First-principles data

In2BiSb (P-4m2)
functional: HSE06
calculated band gap: 0.00 eV

Zr$_{3}$Si$_{5}$C$_{8}$ (P3m1, no. 156), keeping the Ti$_{3}$Si$_{5}$C$_{8}$ lattice
functional: HSE06
calculated band gap: 0.71 eV

Au$_{2}$WTi$_{3}$ (P4/mmm, no. 123)
functional: WC
calculated band gap: 0.00 eV

Cd$_{2}$ZnMgSe$_{4}$ (Cm, no. 8)
functional: PBEsol+D3(BJ)
calculated band gap: 0.98 eV

PbK$_{2}$SeTe (010) (P2$_{1}$/m, no. 11), film thickness 13.5 Å
functional: PBEsol+D3
calculated band gap: 1.33 eV

RuInO$_{4}$ (P2$_{1}$/c, no. 14)
functional: r2SCAN
calculated band gap: 0.63 eV

NaAgPdSe2 (Cmc21)
functional: HSE06
calculated band gap: 0.44 eV

TiO$_{2}$-B, +1% strain applied along the [001] axis
functional: HISS
calculated band gap: 5.12 eV
experimental value: TiO2 (TiO2 (B), C2/m): band gap = 3.0 eV (n-type)

CuS2Cl (P21/c)
functional: r2SCAN+rVV10
calculated band gap: 1.10 eV

CsPSeS$_{2}$ (Immm, no. 71)
functional: r2SCAN+rVV10
calculated band gap: 1.76 eV

MnGaCl5 (C2/c)
functional: HSE06
calculated band gap: 4.44 eV

GaZn$_{2}$Hf$_{2}$ (110) (Cmmm, no. 65), film thickness 4.0 Å
functional: HSE06
calculated band gap: 0.00 eV

Ru$_{2}$Er$_{5}$O$_{12}$ (C2/m, no. 12)
functional: HSE06
remark: 4f levels left out
calculated band gap: 2.32 eV

Ba$_{2}$C$_{2}$I (P$\bar{1}$, no. 2)
functional: HSE06
calculated band gap: 0.00 eV

Tb2CuB8O16 (P21/c)
functional: r2SCAN+U
remark: 4f levels left out
calculated band gap: 2.83 eV

MoInCaF6 (P-31c)
functional: HSE06
calculated band gap: 4.00 eV